* non-crystalline Ta2O5, bismuth substituting for tantalum, mean over sites: r2SCAN (remark: the same calculation in HSE06 failed its lab check; a learned potential made the glass) transition level ε(0/+1) measured from the VBM 0.79 eV, transition level ε(−1/0) measured from the VBM 1.32 eV, transition level ε(−2/−1) measured from the VBM 0.68 eV, transition level ε(−3/−2) measured from the VBM 3.98 eV, transition level ε(−1/+1) measured from the VBM 1.05 eV, transition level ε(−2/0) measured from the VBM 1.00 eV
* Mn3Co4Ge (P4/mmm): r2SCAN mean atomic volume 11.6 Å^3/atom
* AgMg7 (Fm-3m): r2SCAN average volume of magnesium atoms by Bader partitioning 18.3 Å³, average volume of silver atoms by Bader partitioning 42.1 Å³
* GaNb14Rh (Cmmm): r2SCAN real part of the dielectric function at 633 nm -9.6, imaginary part of the dielectric constant at a wavelength of 633 nm 26
* CrIrNi14 (Amm2), Ir-193 Moessbauer spectrometry: r2SCAN Ir Mössbauer isomer shift with respect to iridium metal 1.50 mm/s
* 3R-CS2Ta2, +3% biaxial strain in the (0001) plane: OFR2 calculated VBM–CBM gap 0.00 eV
* AlO4Ta (F-43m), on the lattice of GaTaO4: r²SCAN+D3(BJ)-ATM (remark: without LO-TO splitting) highest-frequency Γ mode without LO–TO splitting 992 cm^-1
* Au4SrZn (C2/m): r2SCAN absorptive part of the interband relative permittivity at 3 eV 5.6, absorptive part of the interband relative permittivity at 5 eV 4.7
* Ba4I4Te (C2/m): HSEsol calculated VBM–CBM gap 0.00 eV
* Sr4Hf3TiO12 (P-1), holes: HSE06 + spin-orbit coupling S (300 K, doping 1e+18 cm⁻³) 729 uV/K, S (300 K, doping 1e+19 cm⁻³) 531 uV/K, S (300 K, doping 1e+20 cm⁻³) 336 uV/K, S (300 K, doping 1e+21 cm⁻³) 162 uV/K
* Al3Cu2Mn (P4/mmm): r2SCAN mean atomic volume 13.2 Å^3/atom
* RbGaZrBr6 (P-31c): r²SCAN+rVV10 electron density-of-states effective mass 21 mₑ, effective density of states in the conduction band at 300 K 2.4e+21 cm^-3, energy separation between the two lowest conduction bands 0.00 eV, hole eff. mass 11 mₑ, hole DOS mass mdh 18 mₑ, effective density of states at the valence band edge at 300 K 1.8e+21 cm^-3
* MoNaO6Re2 (P-1): r2SCAN E_compound − E_competing phases 49 meV per atom
* BCoO3 (R-3c), silicon substituting for boron: r²SCAN with HSE06 band edges transition level ε(0/+1) measured from the VBM 1.54 eV, transition level ε(0/+1) measured down from the CBM 1.72 eV
* Ca3Se2S (Immm): r²SCAN+rVV10 pressure derivative of the band gap -43.3 meV/GPa, calculated band-gap deformation potential dE_g/d ln V 2.45 eV, calculated logarithmic volume derivative of the minimum direct bandgap 1.12 eV, B 56.7 GPa
* GdIr2Ti2 (I4/mmm): PBEsol electronic density of states near the Fermi level (within about 0.4 eV) 1.015 states/eV per atom, spin polarisation of the electronic states near the Fermi level -13.68 %, highest phonon frequency at q = 0 for the cell used in the calculation 301.0 cm^-1, highest spin magnetic moment among all atomic sites 7.083 Bohr magnetons